Calculated properties

[DFT-PBE] monoclinic Ag2BrI [C2/m]: conventional cell volume = 652.0 Å³, number of formula units Z = 6
[DFT-PBEsol] rhombohedral WCo2Ni2Si7 [R3m]: conventional cell volume (hexagonal axes) = 471.7 Å³, number of atoms in the cell = 36
[PBE+U] TiSiO4 [I-4]: conventional cell volume (12 atoms) = 232.8 Å³, volume per atom = 19.40 Å³
[DFT-HSE06] Cu12Sb4S13 tetrahedrite: conventional cell volume (Z = 2) = 1125 Å³